First-principles data

RbNa5Ba3O6 in P21/m, No. 11 | PBE0 | volume of the conventional unit cell 578.4 Å³ | number of formula units Z 2